Crystal & Symmetry & Method & Remark & Result \\
\hline
In$_2$AlP$_3$ & P$\bar{3}$m1 & r²SCAN+rVV10 & - & cell volume V 114.0 Å³; number of atoms in the cell 6; volume per atom 19.00 Å³ \\
Rh$_2$Tl$_3$ & I4/mcm & r2SCAN & - & cell volume (40 atoms) 816.8 Å³; volume per atom 20.42 Å³ \\
SrCu$_2$GeO$_4$ & P3$_2$21 & MS0 & - & unit cell volume (Z = 3) 315.1 Å³ \\
RhMnNi$_2$Se$_8$ & C2/m & rVV10 & not the ground state & unit cell volume 478.8 Å³; number of formula units Z 2 \\
elemental bismuth & Pmma & PBEsol & - & volume of the conventional unit cell 66.49 Å³; number of atoms in the cell 2 \\
TiO2 & P42/nmc & PET-OMAD-S+D3(BJ) (machine-learned potential) & - & volume of the conventional unit cell 56.40 Å³; number of atoms in the cell 6 \\
NaCuO & P4/mmm & WC & - & unit cell volume 41.66 Å³; number of atoms in the cell 3 \\
YNi$_2$Al$_3$ & P6/mmm & r2SCAN & - & unit cell volume (18 atoms) 282.2 Å³ \\
ZnY2SnN4 & I-42m & MS0 & - & unit cell volume (Z = 2) 254.3 Å³ \\
Ta4TiWMo10 & Cmmm & TM & - & unit cell volume 514.9 Å³; number of atoms in the cell 32 \\
MgCoS2 & Cm & r²SCAN+rVV10 & - & cell volume (160 atoms) 2802 Å³ \\
ordered ZnS$_{0.25}$Te$_{0.75}$ & P3m1 & r²SCAN+D3(BJ) & - & unit cell volume (8 atoms) 206.4 Å³ \\